First-principles data

Compound, Theory, Remark, Zero-frequency dielectric constant
non-crystalline Si25.5Zr8.9B2.6O44.2N18.9, r²SCAN, a learned potential made the glass, 8.03